DFT-r2SCAN gives Hg2Mg (space group I4/mmm, tetragonal) a DOS at EF with SOC of 0.25 per eV per atom.
r²SCAN+rVV10 predicts that C6H8ClN3O5 (space group P-1, triclinic) has a formation energy relative to the convex hull of 575 meV atom⁻¹, a crystal binding energy relative to isolated atoms of 4.31 eV atom⁻¹ and a ρ_calc of 1.78 g/cm³.